{"compound": "Pd3PtB2", "space_group": "Pm, No. 6", "method": "DFT-r2SCAN", "volume [Å³/atom]": 13}